First-principles data

As4 Sc5 Se1 (space group Immm), (010) surface, 8.1 Å thick film / BEEF-vdW (remark: doubtful: it includes the strain energy of another functional's geometry) / surface formation energy 0.7 J/m^2
Hf2N (space group Pnnm), (110) surface / DFT (r2SCAN) / surface formation energy 2.4 J/m^2
gold rhodium oxide AuRhO₂ (space group R3̄m), (101̄7) surface / DFT (r2SCAN) (remark: perhaps lowered by a distortion) / surface formation energy 1.5 J/m^2
Ag2HgSnTe4 (space group I-4), (213) surface / r2SCAN+rVV10 / surface formation energy 0.4 J/m^2
lanthanum iron aluminum silicide La₃FeAl₃Si₂ (space group P6̄2m), (101̄0) surface, 18.3 Å thick film / DFT (PBEsol) / surface formation energy 1.2 J/m^2
HfAs (space group Cmcm), (001) surface, 17.5 Å film / optB86b-vdW (remark: doubtful: it includes the strain energy of another functional's geometry) / surface formation energy 2.0 J/m^2
trifluoramine (space group I4̄3d), (211) surface / r2SCAN+rVV10 / surface formation energy 0.1 J/m^2
Ruddlesden-Popper distrontium titanate, (100) surface, 9.7 Å thick film / r2SCAN+SOC / surface formation energy 1.2 J/m^2
Mo1 O6 Te1 (space group P2₁), (111) surface / r2SCAN+U (remark: may be polar) / surface formation energy 0.8 J/m^2
CaCo2Sn2 (space group I4/mmm), (101) surface, 3.9 Å film / WC (remark: doubtful: it includes the strain energy of another functional's geometry) / surface formation energy 1.3 J/m^2
Cd1 Ge1 In2 N4 (space group I4̄2m), (102) surface / r2SCAN+rVV10 / surface formation energy 1.8 J/m^2
Cs2FeVSe4 (space group P4222), (100) surface / r2SCAN+rVV10 / surface formation energy 0.5 J/m^2